First-principles data

## HfCoRbS3 (#11)
r²SCAN results
E above hull: 0.0 meV per atom
energy of cohesion: 4.88 eV per atom
density: 5.00 g/cc
formation energy with SOC: -1.431 eV per atom